Task: estimate the r2SCAN+rVV10 result for amorphous Si54B23Ca18Al5 oxide (remark: a learned potential made the glass).
Answer: cv (harmonic, 100 K) 0.286 J g⁻¹ K⁻¹, cv (harmonic, 150 K) 0.438 J g⁻¹ K⁻¹, cv (harmonic, 200 K) 0.564 J g⁻¹ K⁻¹, cv (harmonic, 250 K) 0.670 J g⁻¹ K⁻¹, cv (harmonic, 300 K) 0.758 J g⁻¹ K⁻¹ and cv (harmonic, 400 K) 0.894 J g⁻¹ K⁻¹

Task: estimate the r2SCAN result for AlBO3 (aluminium orthoborate) in Cmcm, #63.
Answer: r2SCAN electronic dielectric constant 2.98

Task: estimate the r2SCAN+U+rVV10 result for Cs3CoI5 in Pnma, #62.
Answer: mean Co spin magnetic moment including the spin polarization it induces 3 μB

Q: What does r2SCAN+U give for Mn6AlVO16 in Fmmm, #69?
A: The G-modulus is 124 GPa and the E is 320 GPa.